Calculated properties

columbite-type ZnV$_{2}$O$_{6}$; r²SCAN+rVV10; crystallographic density D$_{x}$ 4.90 g/cm³; signed distance to the hull of all other phases (positive above) -19 meV atom⁻¹; cohesive energy per atom 5.56 eV atom⁻¹; vs experiment: ZnV2O6 (C2): density = 4350 kg/m³
CaIrSb2 in P4/nmm; r2SCAN meta-GGA; Ca 3d projected DOS at the Fermi level (states/eV per Ca atom) 0.29; Ir 5d projected DOS at the Fermi level (states/eV per Ir atom) 0.35; Sb 5s projected DOS at the Fermi level (states/eV per Sb atom) 0.024; Sb 5p projected DOS at the Fermi level (states/eV per Sb atom) 0.35
Al$_{5}$AsSb$_{4}$ in R3m, -0.8% biaxial strain in the (0001) plane; HSE06 hybrid DFT; theoretical E$_{g}$^dir 1.108 eV
La$_{3}$BiNSe in P2$_{1}$/m; r²SCAN+rVV10; minimum La–N interatomic distance 2.24 angstrom; minimum La–Se interatomic distance 3.01 angstrom; minimum La–Bi interatomic distance 3.21 angstrom
Ca$_{3}$WO$_{6}$ in R-3; r2SCAN meta-GGA; m$_{h}$* (ab plane) 4.8 m_0; hole effective mass along c 6.7 m_0
La$_{2}$ZnGa$_{10}$ in I4/mmm; r2SCAN meta-GGA; density of states at the Fermi level 0.26 per eV per atom
Y$_{2}$NiPtSi$_{4}$ in Amm2; r2SCAN meta-GGA; average interband contribution to Im(ε) in the 800–2500 nm range 29
HfTaS2Se2 in Cm, sheet, 1 layer; DFT-LDA (remark: doubtful: it includes the strain energy of another functional's geometry); formation energy -1.2 eV atom⁻¹
V$_{3}$Ru in Immm; MS-PBEl; V/N 13 Å^3/atom
CrRuP in Pnma; r2SCAN meta-GGA; B$_{0}$ 189 GPa
Sb$_{2}$S$_{3}$ in C2/m, Te atom occupying a Sb lattice site (TeSb), site 4i at 0.13 0 0.49, in the growth that favours it most; r²SCAN+rVV10 with HSE06 band edges; defect formation energy of the +1 charge state for E$_{F}$ at the valence band edge -0.05 eV; defect formation energy of the 0 charge state for E$_{F}$ at the valence band edge 1.14 eV; defect formation energy of the -1 charge state for E$_{F}$ at the valence band edge 1.99 eV
Ta$_{4}$WCr in P4/mmm; SevenNet-l3i5 (machine-learned potential); formation energy 0.0 eV atom⁻¹
KTl$_{2}$RuBr$_{8}$ in P2/m; r²SCAN+rVV10; Tl 6s projected DOS at the Fermi level (states/eV per Tl atom) 0.97; Tl 6p projected DOS at the Fermi level (states/eV per Tl atom) 0.013; Ru 4d projected DOS at the Fermi level (states/eV per Ru atom) 1.15; Br 4p projected DOS at the Fermi level (states/eV per Br atom) 0.46
Mg5Ag4Ga in P4/mmm; r2SCAN meta-GGA; mean atoms-in-molecules (AIM) charge on Mg 1.55 e; mean atoms-in-molecules (AIM) charge on Ag -1.56 e; mean atoms-in-molecules (AIM) charge on Ga -1.52 e
Sc$_{3}$Se$_{2}$S$_{2}$ in R-3m; r2SCAN meta-GGA; shear elastic modulus 23 GPa; Young's modulus of elasticity 57 GPa
LiSrTa$_{2}$O$_{6}$F in Imma; HSE06 hybrid DFT; theoretical energy band gap 5.3 eV